We ran DFT (PBEsol) on MgZnSiS4 (space group Imma) and found that its conventional cell volume (Z = 4) is 504.8 Å³.
When Pd5CoFe4Ni4 (space group Pm, no. 6) is calculated with DFT (PBEsol), the conventional cell volume (Z = 1) is 173.5 Å³.
When ZnW6SiSe6 (space group P-6, no. 174) is calculated with DFT (PBE), the conventional cell volume is 274.4 Å³, the number of formula units Z is 1 and the volume per atom is 19.60 Å³.
We ran DFT (PBEsol) on Cd2Hg2Zn3Te7 (space group R3m) and found that its conventional cell volume (hexagonal axes) is 1324 Å³ and its number of atoms in the cell is 42.
When Al5Ni3PtCo (space group I4/mmm, no. 139) is calculated with r2SCAN meta-GGA, the conventional cell volume is 490.7 Å³ and the number of formula units Z is 4.
When IrTe6Cl3 (space group R-3c, no. 167) is calculated with rev-vdW-DF2, the conventional cell volume (hexagonal axes) is 1752 Å³ and the number of formula units Z is 6.
When V2NbWC3 (space group R3m, no. 160) is calculated with r2SCAN meta-GGA, the conventional cell volume (hexagonal axes) is 226.1 Å³ and the number of formula units Z is 3.
We ran r2SCAN meta-GGA on Mn4Na4P3N (space group C2/m, no. 12) and found that its conventional cell volume (48 atoms) is 863.0 Å³ and its volume per atom is 17.98 Å³.
We ran HSE06 hybrid DFT on C15 Pt2Ce and found that its conventional cell volume is 467.5 Å³ and its number of formula units Z is 8.
When FeBa2H6 (space group Fm-3m, no. 225) is calculated with HSE06 hybrid DFT, the conventional cell volume (36 atoms) is 478.7 Å³.
We ran r2SCAN meta-GGA on GeSi (space group I-4m2, no. 119) and found that its conventional cell volume is 428.0 Å³ and its number of atoms in the cell is 20.
When ReMn5Pt2 (space group Amm2) is calculated with DFT (PBEsol), the conventional cell volume (Z = 2) is 193.2 Å³.
We ran DFT (PBEsol) on Zr3Ge2C2 (space group R-3m, no. 166) and found that its conventional cell volume (hexagonal axes, Z = 3) is 333.9 Å³.
We ran DFT (PBE) on Al2LuYO6 (space group I-42m, no. 121) and found that its conventional cell volume (20 atoms) is 202.6 Å³.
We ran r2SCAN meta-GGA on BiPbO4 (space group P4/mmm, no. 123) and found that its conventional cell volume is 78.06 Å³, its number of atoms in the cell is 6 and its volume per atom is 13.01 Å³.
When TaTi2Si3 (space group P2/m, no. 10) is calculated with optB88-vdW, the conventional cell volume (6 atoms) is 90.48 Å³ and the volume per atom is 15.08 Å³.
We ran r2SCAN+D3(BJ) on PtSr2O4 (space group Cmmm, no. 65) and found that its conventional cell volume is 233.0 Å³ and its number of formula units Z is 2.
When AlTi2C (space group R3m, no. 160) is calculated with PET-OMat-S (machine-learned potential), the conventional cell volume (hexagonal axes, 12 atoms) is 167.8 Å³.
We ran r2SCAN+rVV10 on Ca2Li7N (space group P2/m, no. 10) and found that its conventional cell volume (Z = 2) is 443.0 Å³.
When Rh2FeS4 (space group P-1, no. 2) is calculated with r2SCAN meta-GGA, the conventional cell volume is 116.8 Å³ and the number of atoms in the cell is 7.
When GaCoOsTi (space group F-43m, no. 216) is calculated with DFT-LDA, the conventional cell volume is 204.6 Å³ and the number of atoms in the cell is 16.
We ran DFT-LDA on chalcopyrite BeSiN2 (space group I-42d) and found that its conventional cell volume is 131.4 Å³, its number of formula units Z is 4 and its volume per atom is 8.211 Å³.
We ran HSE12s on SnCuAg2S4 (space group I-4, no. 82) and found that its conventional cell volume is 359.5 Å³ and its number of atoms in the cell is 16.
We ran r2SCAN meta-GGA on Ta3Mn8Al (space group P3m1) and found that its conventional cell volume is 164.3 Å³ and its number of formula units Z is 1.